Calculated properties

| Compound | Space group | Theory | Result |
|---|---|---|---|
| intermetallic MgPtAl<sub>5</sub> | P4/mmm | r2SCAN | N(E<sub>F</sub>) including spin-orbit coupling 0.31 per eV per atom; cohesive energy with SOC 3.92 eV per atom |
| intermetallic La<sub>3</sub>Mg<sub>3</sub>PtIn<sub>2</sub> | P-62m | r2SCAN | N(E<sub>F</sub>) including spin-orbit coupling 0.95 per eV per atom |
| yttrium gold zinc silicide Y<sub>3</sub>Au<sub>2</sub>Zn<sub>2</sub>Si<sub>4</sub> | Immm | r2SCAN | N(E<sub>F</sub>) including spin-orbit coupling 0.32 per eV per atom |
| RbCuPuTeSe2 | P21/m | r²SCAN+rVV10 | N(E<sub>F</sub>) including spin-orbit coupling 0.53 per eV per atom |